DFT results

Crystal & Symmetry & Functional & Result \\
\hline
Zr$_{3}$Li$_{5}$S$_{8}$ & R-3m, no. 166 & r²SCAN & EFG tensor eigenvalue V$_{zz}$ for Zr 3.73 ×10²¹ V/m²; zirconium electric field gradient (EFG) asymmetry parameter 0.07; magnitude of e²qQ/h at the Zr site 15.9 MHz; maximum zirconium nuclear quadrupole resonance (NQR) frequency 4.76 MHz \\
Th$_{5}$AsS$_{4}$ & Immm, no. 71 & r²SCAN & EFG tensor eigenvalue V$_{zz}$ for As -2.04 ×10²¹ V/m²; arsenic electric field gradient (EFG) asymmetry parameter 0.35; magnitude of e²qQ/h at the As site 15.3 MHz; maximum arsenic nuclear quadrupole resonance (NQR) frequency 7.82 MHz \\
SnCdK$_{2}$Cl$_{6}$ & R3, no. 146 & r²SCAN+rVV10 & EFG tensor eigenvalue V$_{zz}$ for Cd 1.07 ×10²¹ V/m²; cadmium electric field gradient (EFG) asymmetry parameter 0.00; EFG tensor eigenvalue V$_{zz}$ for Sn 1.24 ×10²¹ V/m²; tin electric field gradient (EFG) asymmetry parameter 0.00 \\
Hf3TiCr8 & P3m1 & r²SCAN & EFG tensor eigenvalue V$_{zz}$ for Ti 0.37 ×10²¹ V/m²; titanium electric field gradient (EFG) asymmetry parameter 0.37; magnitude of e²qQ/h at the Ti site 2.20 MHz; maximum titanium nuclear quadrupole resonance (NQR) frequency 0.466 MHz \\